- Ca5Ag2Sb [I4/mcm]: DFT-r2SCAN net μ_spin (SOC) 0.47 μB per formula unit
- Ni2TaAl [Fm-3m], gap: HSE06, wavelength: 365, period: 100, width: 30, height: 100: r²SCAN, with independent particles film n at 365 nm 3.99, Im(ñ) of the film at 365 nm 2.55